Calculated properties

According to r2SCAN, lanthanum aluminum germanide in P-6m2 has an electrons per atom (filled shells, La 5d) of 2.3, a band centre from the Fermi level (filled shells, La 5d) of -2.20 eV, an electrons per atom (filled shells, La 4f) of 0.1, a band centre from the Fermi level (filled shells, La 4f) of -1.96 eV, an electrons per atom (filled shells, Al 3p) of 2.0 and a band centre from the Fermi level (filled shells, Al 3p) of -3.56 eV.
At the r2SCAN level, CaAg5 in P6/mmm (remark: metallic, and in good metals electrons carry most of the heat) shows an electronic thermal conductivity by Wiedemann Franz at 300 K of 110 W/(m K), a bulk over shear modulus of 2.67, a longitudinal sound speed of 3.85 km/s, a transverse sound speed of 1.93 km/s, a mean sound speed of 2.16 km/s, a Debye temperature of 234 K and a minimum lattice thermal conductivity of 0.57 W/(m K).
At the r2SCAN level, LaAu4In3 in R-3m shows an absorption of a small sphere in water (400 to 700 nm) of 12 μm²/μm³ and an absorption of a small sphere in water (700 to 1350 nm) of 3.5 μm²/μm³.
According to LDA, PtCuGaAl in F-43m has a volume of 13.4 Å³ per atom.
According to r2SCAN, Co2RhSi2 in P4/mbm has an electrons per atom (filled shells, Co 3d) of 8.0, a band centre from the Fermi level (filled shells, Co 3d) of -2.15 eV, an electrons per atom (filled shells, Rh 4d) of 8.4, a band centre from the Fermi level (filled shells, Rh 4d) of -2.86 eV, an electrons per atom (filled shells, Si 3p) of 2.9 and a band centre from the Fermi level (filled shells, Si 3p) of -5.10 eV.
At the r2SCAN level, Mn2Pd3Ge in C2/m shows a net moment of 0.00 μB per atom.
According to r2SCAN, Ca3Ga2Ge2 in C2/m has a mean Bader basin volume (Ca) of 15.2 Å³, a mean Bader basin volume (Ga) of 26.5 Å³ and a mean Bader basin volume (Ge) of 35.1 Å³.
At the r2SCAN level, a ZrMnSi2(103) slab in Immm (top layer half a plane of ZrSi2, then half a plane of Mn, half a plane of ZrSi2 and 2 Si) shows a work function of 4.08 eV.
At the r²SCAN+rVV10 level, Zr4SiTe5 in C2/m shows a mean Bader charge (Zr) of 1.64 e, a mean Bader charge (Si) of -1.86 e and a mean Bader charge (Te) of -0.94 e.
At the r²SCAN+rVV10 level, Tl2USnSe4 in P2/m shows an effective density of valence states at 300 K of 6.6e+18 per cm³, a distance to the next valence band of its spin of 0.06 eV and a distance to the valence top of the other spin of 0.09 eV.
At the PET-OMAD-S+D3(BJ) (machine-learned potential) level, Cu2GaAlSeS3 in P1 shows a bulk modulus of 88 GPa.
According to r2SCAN, Sc4SiS3 in I4/mmm has a theoretical band gap of 0.00 eV.